Task: estimate the HSE06 result for WCr2 intermetallic in Fd-3m, #227.
Answer: unit cell volume 304.7 Å³, number of formula units Z 8 and volume per atom 12.69 Å³

Task: estimate the revTPSS result for HgPbSeTe in P3m1, #156.
Answer: unit cell volume (4 atoms) 148.8 Å³ and volume per atom 37.21 Å³

Task: estimate the MACE-MPA-0 (machine-learned potential) result for AgCuSn2 intermetallic in Pmm2, #25.
Answer: conventional cell volume 87.11 Å³ and number of atoms in the cell 4

Task: estimate the r2SCAN+D3(BJ) result for Al2YB5N8 in P3m1, #156.
Answer: cell volume V 175.9 Å³ and number of formula units Z 1

Task: estimate the r2SCAN result for Ta2PdSe in C2/m.
Answer: unit cell volume (16 atoms) 276.8 Å³ and volume per atom 17.30 Å³

Task: estimate the PBE result for tetragonal TiCaO3 in I4/mcm, #140.
Answer: volume of the conventional unit cell 229.6 Å³ and number of formula units Z 4

Q: What does r2SCAN+rVV10 give for WIr2Ni intermetallic in P4/mmm, #123?
A: The unit cell volume (4 atoms) is 54.40 Å³.

Q: What does r2SCAN+rVV10 give for Bi3AsSe3 in P2_1/m, #11?
A: The cell volume (14 atoms) is 416.2 Å³ and the volume per atom is 29.73 Å³.

Task: estimate the r2SCAN+rVV10 result for Ba2MgIr2 in C2/m.
Answer: conventional cell volume 267.9 Å³ and number of atoms in the cell 10

Task: estimate the r2SCAN result for Ca3Ge3V2O12 in Ia-3d, #230.
Answer: unit cell volume 1875 Å³, number of atoms in the cell 160 and volume per atom 11.72 Å³

Q: What does HSE06+D3 give for Bi3SbSe2Te4 in Cm, #8?
A: The unit cell volume is 640.2 Å³, the number of formula units Z is 2 and the volume per atom is 32.01 Å³.

Task: estimate the r2SCAN result for Ti4Co3IrRh4 intermetallic in P2/c, #13.
Answer: conventional cell volume (24 atoms) 321.4 Å³

Task: estimate the revTPSS result for TmZn in Pm-3m.
Answer: unit cell volume 41.54 Å³, number of atoms in the cell 2 and volume per atom 20.77 Å³

Task: estimate the r2SCAN+rVV10 result for LaPS4 in P2_1/c, #14.
Answer: unit cell volume (Z = 4) 553.7 Å³

Task: estimate the r2SCAN result for VMnGa intermetallic in I4mm, #107.
Answer: unit-cell volume (6 atoms) 84.90 Å³

Task: estimate the r2SCAN result for LiPrPtSn intermetallic in F-43m, #216.
Answer: unit-cell volume (16 atoms) 325.9 Å³

Q: What does PBEsol give for V3Mo2Rh intermetallic in P4/mmm, #123?
A: The unit cell volume is 82.89 Å³, the number of formula units Z is 1 and the volume per atom is 13.81 Å³.

Q: What does PBEsol give for hafnium tin selenide (HfSnSe4) in Cmmm, #65?
A: The unit cell volume (12 atoms) is 315.2 Å³.

Task: estimate the PBEsol result for Pd48BP15 in Cm.
Answer: unit-cell volume 1811 Å³, number of atoms in the cell 128 and volume per atom 14.15 Å³

Q: What does r2SCAN give for Mn2EuGeN in Cmcm, #63?
A: The volume of the unit cell is 318.8 Å³ and the number of atoms in the cell is 20.

Q: What does PBEsol give for calcium bismuth iodide (Ca2BiI) in R-3m, #166?
A: The cell volume V (hexagonal axes, Z = 3) is 412.9 Å³.

Q: What does r2SCAN+U give for copper cobalt oxide (Cu2CoO3) in Pmmn, #59?
A: The volume of the unit cell (Z = 2) is 121.2 Å³.

Task: estimate the r2SCAN result for tungsten gallium selenide (WGaSe4) in C2/m, #12.
Answer: volume of the conventional unit cell 527.2 Å³, number of formula units Z 4 and volume per atom 21.97 Å³

Task: estimate the r2SCAN result for Ruddlesden-Popper HfSr2O4 in I4/mmm, #139.
Answer: cell volume V 212.3 Å³, number of atoms in the cell 14 and volume per atom 15.16 Å³